Computed values

1. Ge<sub>3</sub>F<sub>8</sub> (P2<sub>1</sub>/c, monoclinic), As on the Ge site: the study of a defect in HSE06 (with r2SCAN+rVV10's lattice and size correction) HSE06 defect acceptor level above the VBM 2.62 eV, HSE06-calculated depth ΔE of the deepest defect level from the closer of E<sub>c</sub> and E<sub>v</sub> 2.62 eV, E<sub>C</sub> − E<sub>D</sub> of the dopant (HSE06) 3.32 eV